First-principles data

Task: estimate the r2SCAN+rVV10 result for Sb2SiTe4 [R-3m].
Answer: principal EFG component V_zz at the Si site 0.23 ×10²¹ V/m² and silicon electric field gradient (EFG) asymmetry parameter 0.00

Q: What does r2SCAN+U give for Sr3MnTa2O9 [P-3m1, trigonal]?
A: The formation energy relative to the convex hull is 0.0 meV atom⁻¹, the density is 6.86 g cm⁻³ and the formation energy with SOC is -3.226 eV/atom.

Task: estimate the r2SCAN result for Mg2ZnBN3 [P63/mmc] (at 600 K).
Answer: cubic anharmonic force as a percentage of the harmonic force at classical thermal displacements 24, four-phonon percentage of the total scattering rate of heat-carrying phonons 16 and percent of lattice heat conduction due to interband phonon tunneling 2

Q: What does r2SCAN+rVV10 give for amorphous Zr64Y36 oxynitride with 50% N (remark: a learned potential made the glass)?
A: The c_v (harmonic, 500 K) is 0.493 J/(g K) and the c_v (harmonic, 600 K) is 0.508 J/(g K).

Task: estimate the r2SCAN result for ZrNb3C [Pnma, orthorhombic].
Answer: net spin moment 0.00 Bohr magnetons per atom

Task: estimate the r2SCAN+rVV10 with HSE06 band edges result for phosphorus on the selenium site in Si2Se [Cmcm, orthorhombic].
Answer: (−/0) defect level above the top of the valence band 0.24 eV and (−/0) defect level below the bottom of the conduction band 0.26 eV

Q: What does r2SCAN+rVV10 give for Cs2MgNp2Se6 [C2/m, monoclinic]?
A: The n-type DOS effective mass is 15 mₑ, the effective conduction band density of states (300 K) is 1.4e+21 per cm³, the energy of the next same-spin conduction band above the lowest conduction band is 0.02 eV, the hole mass is 10 mₑ, the valence band DOS mass is 8.3 mₑ and the VB effective density of states at 300 K is 6e+20 per cm³.

Q: What does r2SCAN give for Ti4Zn2O [C2/m]?
A: The second-largest principal plasma energy ħω_p as a fraction of the largest is 0.91, the solar absorption efficiency of a flat surface is 45 %, the visible light transmittance of a film 200 nm thick is 0.00 %, the −ε_1/ε_2 at 555 nm is 0.00, the R at 555 nm is 51 % and the variation of reflectance R with polarisation at 555 nm is 7 points.

Task: estimate the HSE06 result for cobalt on the lithium site in Li5TaO5 [C2/m, monoclinic] (atomic position 4i: 0.29, 0, 0.15).
Answer: (−/0) defect level above the top of the valence band 4.78 eV and (−/0) defect level below the bottom of the conduction band 0.59 eV

Q: What does r2SCAN give for CaBi4O9 [P2/c, monoclinic]?
A: The elastic constant C11 is 137 GPa, the elastic constant C12 is 25.4 GPa, the elastic constant C13 is 63.6 GPa, the elastic constant C22 is 134 GPa, the elastic constant C23 is 60.8 GPa and the elastic constant C33 is 200 GPa.

Q: What does r2SCAN give for GaPSeS3 [P1] (at 600 K)?
A: The lattice thermal conductivity is 2.6 W/mK, the κ_L (isotopically pure) is 2.6 W/mK, the κ_L at 100 nm grain size is 1.9 W/mK, the lattice thermal diffusivity α_L is 1.5 mm²/s, the C_V per unit volume is 1.67 MJ/(m³ K) and the C_v-weighted anharmonic phonon linewidth as % of frequency is 2.3.

Task: estimate the LDA result for Sc4Pt3Sn [Pmm2, orthorhombic].
Answer: N(E) within ~0.4 eV of E_F 0.699 states/eV per atom